- bismuth oxide (Bi2O3) (#60), electrons in the conduction band: HSE06 + SOC highest power factor over relaxation time (300 K) 3.4 ×10¹⁰ W/(m K² s), highest power factor over relaxation time (600 K) 9.1 ×10¹⁰ W/(m K² s), highest power factor over relaxation time (900 K) 16 ×10¹⁰ W/(m K² s)
- silver aluminum sulfide (AgAlS2) (#33), (100) surface plane, film thickness 6.6 Å: optB88-vdW surface ionization energy 5.81 eV
- CaLaFe2O6 (#11): r2SCAN+U magnetic moment 0.40 μB/atom
- CdS/ZnSe0.8125Te0.1875 interface, (001) orientation, at the in-plane lattice constant of Cd0.375Mg0.625S: HSE06 + SOC electron barrier from the first layer into the second 0.806 eV, hole barrier from the first layer into the second -0.859 eV, computed first layer's gap 2.072 eV, computed second layer's gap 2.019 eV